DFT results

At the DFT (r2SCAN) level, BaReO4Cl in Pmn21 shows an energy above the ground-state hull of 0.0 meV per atom, an E_coh of 5.57 eV per atom, a density ρ of 5.38 g/cm³ and a ΔEf with SOC of -2.378 eV per atom.
At the r2SCAN+rVV10 level, C26H20Eu2N4O18 in P-1 shows an energy above the ground-state hull of 280 meV per atom, an E_coh of 5.23 eV per atom and a density ρ of 2.31 g/cm³.
According to DFT (r2SCAN), LiAlB2O5 in C2/c has an energy above the ground-state hull of 18 meV per atom, an E_coh of 6.30 eV per atom and a density ρ of 2.23 g/cm³. In the lab, it shows a density of 2.229 g/cm³ (X-ray density, powder XRD).
According to r2SCAN+U, MgZn2MnO4 in I-42m has an energy above the ground-state hull of 50 meV per atom and a density ρ of 4.67 g/cm³.
At the r2SCAN+U level, NiCrSbO6 in P42nm shows an energy above the ground-state hull of 122 meV per atom, a density ρ of 5.90 g/cm³ and a ΔEf with SOC of -1.551 eV per atom.
According to r2SCAN+rVV10, TlSrNpBr6 in P-31c has an energy above the ground-state hull of 78 meV per atom, an E_coh of 3.84 eV per atom and a density ρ of 4.85 g/cm³.
According to r2SCAN+rVV10, KNa2In3Cl6 in C2/m has an energy above the ground-state hull of 71 meV per atom, an E_coh of 3.13 eV per atom and a density ρ of 3.19 g/cm³.
At the r2SCAN+U+rVV10 level, C6H24Ba2N2NiO24 in P-1 shows an energy above the ground-state hull of 180 meV per atom and a density ρ of 2.53 g/cm³.